crystal & symmetry & method & remark & result \\
\hline
Ni$_{2}$Zr$_{3}$Ge$_{4}$ (nickel zirconium germanide) & C2/m, #12 & PBEsol & - & unit-cell volume (18 atoms) 290.0 Å³ \\
C14H8CdN4O4 & P21/c & r2SCAN+rVV10 & - & unit-cell volume 623.7 Å³; number of formula units Z 2 \\
AgZnGaTe$_{3}$ (silver zinc gallium telluride) & C222$_{1}$, #20 & r2SCAN+rVV10 & - & unit-cell volume 706.1 Å³; number of atoms in the cell 24; volume per atom 29.42 Å³ \\
CdZn$_{7}$S$_{6}$Se$_{2}$ & P3m1, #156 & Stillinger-Weber (force field) & - & unit-cell volume 339.1 Å³; number of formula units Z 1; volume per atom 21.19 Å³ \\
MgZnO$_{2}$ (magnesium zinc oxide) & P3m1, #156 & MACE-MPA-0 (machine-learned potential) & - & unit-cell volume 49.04 Å³; number of formula units Z 1; volume per atom 12.26 Å³ \\
C$_{10}$H$_{8}$ClN$_{3}$O$_{4}$ & P2$_{1}$, #4 & r2SCAN+rVV10 & - & unit-cell volume (52 atoms) 532.0 Å³ \\
cubic InN & - & LDA & - & unit-cell volume (Z = 4) 121.1 Å³ \\
Al3GaAs4 & P3m1 & GFN1-xTB (tight binding) & - & unit-cell volume (8 atoms) 177.8 Å³; volume per atom 22.23 Å³ \\
intermetallic TaW$_{5}$ & Cmmm, #65 & PBEsol & - & unit-cell volume (Z = 2) 191.3 Å³; volume per atom 15.94 Å³ \\
spinel MgGa$_{2}$O$_{4}$ & Fd$\bar{3}$m, #227 & MACE-MPA-0 (machine-learned potential) & - & unit-cell volume 602.0 Å³; number of atoms in the cell 56 \\
In$_{3}$Al$_{2}$P$_{3}$As$_{2}$ & Imm2, #44 & PET-MAD-S 1.6 (machine-learned potential) & - & unit-cell volume 490.5 Å³; number of formula units Z 2; volume per atom 24.52 Å³ \\
CaHgGeO4 & Cmcm & r²SCAN & - & unit-cell volume (Z = 4) 390.3 Å³; volume per atom 13.94 Å³ \\
GaAl$_{2}$P$_{3}$ (gallium aluminum phosphide) & P3m1, #156 & PET-MAD-S 1.6 (machine-learned potential) & - & unit-cell volume (6 atoms) 122.6 Å³ \\
Hf$_{2}$TaC$_{2}$ (hafnium tantalum carbide) & R$\bar{3}$m, #166 & PET-OMAD-S (machine-learned potential) & - & unit-cell volume (hexagonal axes) 208.0 Å³; number of atoms in the cell 15 \\
Ti$_{3}$ZrNb$_{2}$GeSi$_{2}$ & Amm2, #38 & PBEsol & - & unit-cell volume (Z = 2) 291.5 Å³ \\
Pt15GaB16 & Cm & r²SCAN & - & unit-cell volume (64 atoms) 744.3 Å³ \\
intermetallic IrPtAu$_{2}$ & P$\bar{6}$m2, #187 & MACE-MPA-0 (machine-learned potential) & - & unit-cell volume (4 atoms) 65.63 Å³ \\
intermetallic CaAu$_{2}$Zn$_{2}$ & I4/mmm, #139 & r²SCAN & - & unit-cell volume 201.1 Å³; number of atoms in the cell 10; volume per atom 20.11 Å³ \\
C16H24B2P2 & P-1 & CHGNet 0.3.0+D3(BJ) (machine-learned potential) & - & unit-cell volume 396.9 Å³; number of formula units Z 1 \\
L12 Pt$_{3}$Fe & - & PET-OMat-S (machine-learned potential) & not the ground state & unit-cell volume 59.62 Å³; number of formula units Z 1 \\
Nb$_{4}$ZnAg$_{2}$Al$_{6}$Si$_{3}$ & Pmm2, #25 & PET-OMat-S (machine-learned potential) & - & unit-cell volume (16 atoms) 255.4 Å³ \\
ordered Cd$_{0.6}$Hg$_{0.4}$S$_{0.8}$Te$_{0.2}$ & Imm2, #44 & LDA & - & unit-cell volume 524.2 Å³; number of atoms in the cell 20 \\
CuF & P63mc & PBE & - & unit-cell volume (Z = 2) 47.88 Å³ \\
intermetallic Mg$_{2}$IrAl & F$\bar{4}$3m, #216 & r²SCAN & - & unit-cell volume 249.0 Å³; number of atoms in the cell 16 \\
intermetallic TiPdZnIn & F$\bar{4}$3m, #216 & r²SCAN & - & unit-cell volume (Z = 4) 261.9 Å³ \\
cubic BaSnO3 & Pm-3m & SevenNet-l3i5 (machine-learned potential) & - & unit-cell volume 73.43 Å³; number of atoms in the cell 5 \\
SrFeSb$_{2}$O$_{6}$ & R3, #146 & HSE06 & doubtful: the run may have ended in a false, metastable or unconverged electronic or spin state & unit-cell volume (hexagonal axes, 30 atoms) 452.0 Å³ \\
CdGe$_{2}$O$_{5}$ & P$\bar{1}$, #2 & r2SCAN+rVV10 & - & unit-cell volume (16 atoms) 177.4 Å³ \\
HfOS & P2$_{1}$3, #198 & r2SCAN+D4 & - & unit-cell volume 182.2 Å³; number of formula units Z 4; volume per atom 15.18 Å³ \\
intermetallic Ti$_{3}$Ir$_{2}$Pt & Cmmm, #65 & r²SCAN & - & unit-cell volume (Z = 2) 180.4 Å³; volume per atom 15.03 Å³ \\
Nb$_{3}$Mo$_{3}$PbGe (niobium molybdenum lead germanide) & R3, #146 & MACE-MPA-0 (machine-learned potential) & - & unit-cell volume (hexagonal axes) 414.5 Å³; number of atoms in the cell 24 \\
Hf2TiSe3S3 & P1 & HSE06+D3(BJ) & - & unit-cell volume (Z = 1) 190.9 Å³ \\